First-principles data

| Crystal | Space group | Functional | Remark | Magnetic moment per formula unit [μB] |
|---|---|---|---|---|
| TiMoWO9 | P4mm | r2SCAN | doubtful; another spin order may be lower | 1.93 |
| RuCo6 | R-3 | r2SCAN | another spin order may be lower | 12.59 |
| Pb2FeNbO6 | Fm-3m | PBEsol | not the ground state | 4.83 |
| D03 FeCo3 | - | r2SCAN | - | 8.57 |